Calculated properties

* α-lead orthovanadate: r²SCAN cell volume 397.8 Å³, number of formula units Z 2
* LiOs2Be7Si2 (P3m1): r²SCAN cell volume 114.0 Å³, number of atoms in the cell 12, volume per atom 9.500 Å³
* ordered Mg0.5Zn1.5Ag (Fmmm): r²SCAN cell volume 768.5 Å³, number of atoms in the cell 48, volume per atom 16.01 Å³
* NbMo (Pm-3m): AM05 cell volume 32.47 Å³, number of formula units Z 1
* Hf2NbCN2 (I4mm): r²SCAN cell volume 139.1 Å³, number of atoms in the cell 12
* PdAu2Cd (P4/mmm): DFT-LDA cell volume 64.80 Å³, number of formula units Z 1
* Cu2CaSiTe4 (I-42m): PET-OMAD-S (machine-learned potential) cell volume (16 atoms) 459.3 Å³
* ZnB12O14(OH)10 (P21/c): BEEF-vdW cell volume (94 atoms) 883.6 Å³, volume per atom 9.400 Å³
* ordered CuIn0.5Ga0.5Te2 (I-4): r²SCAN+rVV10 cell volume 453.4 Å³, number of atoms in the cell 16
* zirconium tin carbide MAX phase: HSE cell volume (Z = 2) 142.9 Å³, volume per atom 17.86 Å³
* HfSn2SiO8 (I-4m2): r²SCAN cell volume 286.0 Å³, number of formula units Z 2
* CuInSeS (I212121): HSE cell volume 370.4 Å³, number of formula units Z 4